r2SCAN+rVV10 predicts that Ru-99 Mossbauer data on ruthenium sulfide RuS in No. 129 has an isomer shift against Ru metal (Ru) of -0.50 mm/s, a quadrupole coupling (Ru) of 0.23 mm/s, a field gradient Vzz (Ru) of 3.03 ×10²¹ V/m² and a field gradient's asymmetry (Ru) of 0.00.

r2SCAN+rVV10 gives the Mo-Bi compound Mo₃Bi in No. 12 a volume of 19.8 Å³/atom.

r²SCAN predicts that the Ta-Pd-Pt compound TaPd₃Pt₄ in No. 139 has an interband ε2 (3 eV) of 17 and an interband ε2 (5 eV) of 6.4.

r²SCAN gives the (11-20) surface of Co10Ge3O16 in R-3m (remark: may be polar) a surface energy of 1.31 J/m2.